DFT results

r²SCAN predicts that alpha-GeSe [Pnma] has a λ (r2SCAN, 0.05 holes/atom) of 0.66, a logarithmic average phonon frequency ω_log at 0.05 holes per atom in r2SCAN of 8.1 meV, a Tc (anisotropic, r2SCAN, 0.05 holes/atom) of 2.6 K and a superconducting critical temperature Tc at a hole concentration of 0.05 per atom in r2SCAN of 2.5 K.